LaRu2RhB2 (Cmmm) was studied in r²SCAN, where its elastic constant (C11) equals 399 GPa, its elastic constant (C12) equals 141 GPa, its elastic constant (C13) equals 135 GPa, its elastic constant (C22) equals 390 GPa, its elastic constant (C23) equals 126 GPa and its elastic constant (C33) equals 373 GPa.

Within r²SCAN, tetragonal CaLa2GeN (No. 123) is found to have a reflectance (450 nm) of 43 %, a reflectance (550 nm) of 39 %, a reflectance (633 nm) of 38 % and a reflectance (650 nm) of 37 %.

Within r²SCAN, BaMgAuZn2 (Imm2) is found to have a formation energy of -0.4 eV per atom.

cubic Ru2HfGa (No. 225) was studied in r²SCAN, where its electrons per atom (filled shells, Ga 4p) equals 2.1 and its band centre from the Fermi level (filled shells, Ga 4p) equals -3.20 eV.

In5Ga2P5As2 (R3m) (at 2 GPa) was studied in PET-OMat-S (machine-learned potential) (remark: without LO-TO splitting), where its highest zone-center phonon equals 356 cm⁻¹.

Within r²SCAN, NaMg3AlMo5O20 (P-1) is found to have a hole mass (at 4° from a) of 23 m_e.

Within r²SCAN with HSE06's shift, amorphous Si29As25Se46 (remark: a learned potential made the glass) is found to have a refractive index at 1550 nm of 2.511.

Within vdW-DF-cx, rhombohedral CoI3 (No. 148) is found to have a lowest optical phonon at the zone centre (negative if imaginary) of 64.63 cm⁻¹.